Formula	Space group	Functional	Remark	Net magnetic moment per formula unit [μB]
MgCd2MnS4	Pm	DFT (PBEsol)	another spin order may be lower	5.00
triclinic Cu8 O40 Si1 Ti15	#1	hybrid DFT (HSE06)	the magnetic order is undecided	0.00
ZnIn2SnP4	I-4	hybrid DFT (HSE06)	-	0.00
tetragonal Ag1 Cu1 Hg1 Se4 Si1	#82	DFT (r2SCAN)	-	0.00
SrVO3Cl	Pnma	hybrid DFT (HSE06)	-	0.00
trigonal Be1 Ga2 Te2	#156	r²SCAN+rVV10	-	0.00
Ti3Nb3W2O16	C2	r²SCAN+rVV10	-	0.00
monoclinic O5 S1 Si1	#15	hybrid DFT (HSE06)	-	0.00
tetragonal Na2 O1 Sb2 Ti2	#139	SCAN	in its own antiferromagnetic order	0.00
rhombohedral Pt2 Rh1 Zn1	#166	hybrid DFT (HSE06)	another spin order may be lower	1.53
orthorhombic Co4 Cu3 Fe1	#47	DFT (r2SCAN)	another spin order may be lower	10.35
orthorhombic Mg3 O2 S1	#59	r²SCAN+rVV10	-	0.00